DFT results

compound; symmetry; system; method; result
SnPbGe4S2Te4; Cm; +1.5% biaxial strain parallel to (001); HSE06; lowest zone-center optical phonon frequency (negative if imaginary) 39.57 1/cm
ordered CuIn0.5Ga0.5SeS; Fmm2; -; r2SCAN; lowest zone-center optical phonon frequency (negative if imaginary) 62.13 1/cm
CaAgZnSi2; I-4m2; +1.5% biaxial strain parallel to (001); PBEsol; lowest zone-center optical phonon frequency (negative if imaginary) 78.48 1/cm
SbN9; R-3; at a pressure of 4 GPa; rVV10; lowest zone-center optical phonon frequency (negative if imaginary) 74.78 1/cm
AgInGeSe4; I-4; +1% [001] uniaxial strain; HSE06; lowest zone-center optical phonon frequency (negative if imaginary) 47.11 1/cm
FePd5; Cmmm; -; EAM (force field); lowest zone-center optical phonon frequency (negative if imaginary) 117.3 1/cm
ordered Cs0.5K0.5InO; Cm; +2.4% shear, axes [001] and [010]; r2SCAN; lowest zone-center optical phonon frequency (negative if imaginary) 54.19 1/cm
YTi2InC; P4/mmm; -; HSE06; lowest zone-center optical phonon frequency (negative if imaginary) 80.62 1/cm
Al2B3N5; Imm2; +1% biaxial strain parallel to (001); r2SCAN; "lowest zone-center optical phonon frequency (negative if imaginary) 262.1 1/cm; average κL at 300 K 81.00 W m-1 K-1; isotopically pure lattice thermal conductivity κ_pure at 300 K, averaged over x, y and z 83.93 W m-1 K-1"
V2Al; I4/mmm; -; SOGGA; lowest zone-center optical phonon frequency (negative if imaginary) 275.9 1/cm
Zn3TiRh4; P4/mmm; in the unit cell of Al3TiRh4; r2SCAN; lowest zone-center optical phonon frequency (negative if imaginary) 99.72 1/cm
BeHgZn2Te4; P-4m2; -; HSE06; lowest zone-center optical phonon frequency (negative if imaginary) 27.40 1/cm